Crystal; Space group; Functional; Real dielectric function ε_1(633 nm); ε″(633 nm)
BaSrSi2; Pmc2_1; r2SCAN meta-GGA; 7.7; 14
ScZr2Sn; P4/mmm; r2SCAN meta-GGA; -3.5; 14